Calculated properties

Q: What does r²SCAN+rVV10 give for C4H5N5O2 [P21/c, monoclinic]?
A: The cell volume (Z = 4) is 613.1 Å³.

Task: estimate the DFT-PBEsol result for Fe2CaBa3O9 [P-3m1, trigonal].
Answer: unit cell volume (Z = 1) 191.9 Å³

Q: What does r²SCAN+rVV10 give for Ga7Li3 [R-3m, rhombohedral]?
A: The cell volume V (hexagonal axes, 60 atoms) is 1039 Å³.

Q: What does BLYP give for Ni2HfSrSb2 [R3m, rhombohedral]?
A: The unit cell volume (hexagonal axes) is 421.2 Å³, the number of atoms in the cell is 18 and the volume per atom is 23.40 Å³.

Task: estimate the SevenNet-0 (machine-learned potential) result for L12 Fe3Pt [Pm-3m].
Answer: unit cell volume (4 atoms) 52.31 Å³ and volume per atom 13.08 Å³

Q: What does DFT (r2SCAN) give for HfCoCu2Se4 [I-42m, tetragonal]?
A: The conventional cell volume is 360.6 Å³ and the number of atoms in the cell is 16.

Task: estimate the DFT (r2SCAN) result for Sn2Zn2Ir12Sc4Cs [Cmmm, orthorhombic].
Answer: unit cell volume 767.8 Å³ and number of formula units Z 2

Task: estimate the DFT (r2SCAN) result for ScRh3 [Pm-3m].
Answer: unit cell volume 59.12 Å³, number of atoms in the cell 4 and volume per atom 14.78 Å³

Q: What does DFT (r2SCAN) give for Zn4WHf [F-43m, cubic]?
A: The volume of the unit cell is 351.8 Å³ and the number of formula units Z is 4.

Q: What does DFT-PBEsol give for Zr2BC [Amm2, orthorhombic]?
A: The unit cell volume (8 atoms) is 99.25 Å³.

Q: What does r²SCAN+rVV10 give for lithium titanosilicate [P4/nmm, tetragonal]?
A: The volume of the unit cell is 179.6 Å³ and the number of atoms in the cell is 18.

Q: What does rVV10 give for zinc germanium dinitride [P-6m2, hexagonal]?
A: The cell volume V is 56.43 Å³ and the number of atoms in the cell is 4.

Task: estimate the PET-OMat-S (machine-learned potential) result for NbWSrKO6 [F-43m, cubic].
Answer: cell volume V 541.0 Å³ and number of formula units Z 4

Task: estimate the r²SCAN+D4 result for lithium caesium sulphate [Pnma, orthorhombic].
Answer: cell volume 444.9 Å³, number of formula units Z 4 and volume per atom 15.89 Å³

Task: estimate the DFT-PBEsol result for Ni2Co2W3Fe [Cmm2, orthorhombic].
Answer: unit cell volume (16 atoms) 196.1 Å³

Task: estimate the SCAN+rVV10 result for InGaSTe [P1].
Answer: volume of the unit cell 111.4 Å³ and number of formula units Z 1